We ran r²SCAN on orthorhombic AlGa<sub>4</sub>Sb<sub>3</sub>Se<sub>3</sub> [Pmm2] and found that its unit cell volume is 311.4 Å³ and its number of atoms in the cell is 11.

We ran GGA-PBEsol on tetragonal Pt<sub>2</sub>Cu<sub>2</sub>Al intermetallic [I4/mmm] and found that its unit cell volume is 131.8 Å³ and its number of atoms in the cell is 10.